Calculated properties

formula, symmetry, case, functional, remark, result, observed
orthorhombic WO3, No. 57, -, GW (G0W0 from r2SCAN), -, computed band gap 2.8 eV, WO3 (P21/c): band gap = 2.8 eV (n-type)
Y3Ge4(001)/WS2(0001) Schottky contact, -, -, r2SCAN+rVV10 with HSE06 band edges, this method failed a lab check: a barrier's change between two metals on one substrate, electron barrier 0.37 eV; hole barrier 1.14 eV, -
tetragonal KCu2Se2, No. 139, -, r²SCAN, -, shear modulus 16 GPa; Young's modulus 42 GPa, -
"ZnSe0.6875S0.3125/ZnSe heterojunction, (001) orientation, at the in-plane lattice constant of ZnSe0.6875S0.3125", -, -, HSE06+SOC, -, electron barrier from the first layer into the second -0.033 eV; hole barrier from the first layer into the second -0.196 eV; computed first layer's gap 2.560 eV; computed second layer's gap 2.331 eV, -
monoclinic Cr2HfS4, No. 12, -, r²SCAN, -, magnetisation 0.66 T; spin polarisation at Fermi level 55 %, -
monoclinic CdSnSbP, No. 9, "Sb vacancy, at the chemical potential limit most favorable to the defect", r2SCAN+rVV10 with HSE06 band edges, further charges may be stable, formation energy with Fermi level at valence band top (charge 0) 1.66 eV; formation energy with Fermi level at valence band top (charge -1) 1.83 eV, -
non-crystalline Sb–Se (40 at.% Sb and 60 at.% Se), -, -, r2SCAN with HSE06's shift, "a learned potential made the glass; this method failed a lab check: Tauc gap, between like materials", computed Tauc gap 1.425 eV, -
LiI(100)/KMnF3(100) stack, -, -, r2SCAN+rVV10, -, work of separation 0.650 J/m²; shortest distance across 1.93 Å; interface dipole 1.26 eV, -
monoclinic La8Zn2Sn, No. 12, -, r²SCAN, -, elastic constant (C44) 18.3 GPa; elastic constant (C55) 12.1 GPa; elastic constant (C66) 23.5 GPa; elastic constant (C15) -1.7 GPa; elastic constant (C25) 1.0 GPa; elastic constant (C35) -0.7 GPa, -
CrCuAl, P4/nmm, -, HSE06, -, computed band gap 0.0 eV, -
cubic ZrNiPtAl, No. 216, -, r²SCAN, -, "electrons per atom (filled shells, Zr 4d) 3.1; band centre from the Fermi level (filled shells, Zr 4d) -3.33 eV; electrons per atom (filled shells, Ni 3d) 8.9; band centre from the Fermi level (filled shells, Ni 3d) -1.84 eV; electrons per atom (filled shells, Pt 5d) 8.9; band centre from the Fermi level (filled shells, Pt 5d) -4.41 eV", -
orthorhombic Eu3Mn2AmO8, No. 38, -, HSE06, -, sizes of the largest moments within atomic spheres (Eu) 6.39 μB; sizes of the largest moments within atomic spheres (Am) 5.39 μB; sizes of the largest moments within atomic spheres (Mn) 3.39 μB, -
triclinic CsAuBr6, No. 2, -, r2SCAN+rVV10, -, mean Bader charge (Cs) 0.85 e; mean Bader charge (Au) 0.55 e; mean Bader charge (Br) -0.23 e, -
monoclinic Sr2Te7O16, No. 5, -, HSE06, -, energy of formation -1.3 eV/atom, -
TaMoNi6, Pmm2, -, r²SCAN, -, states at Fermi level with spin-orbit coupling 0.65 per eV per atom, -
tetragonal CaMgAgGe2, No. 119, -, r²SCAN, -, energy of formation -0.4 eV/atom, -